Computed values

## Rh/Rh(100) at 630 K and 0.5 ML/s
PBE hop and exchange barriers with kinetic Monte Carlo results
atoms swapped into the seed: 0.0 %

## gold deposited at 0.05 monolayers per second on the (100) surface of palladium held at 330 K and +2% strain
PBE hop and exchange barriers with kinetic Monte Carlo results
atoms swapped into the seed: 0.1 %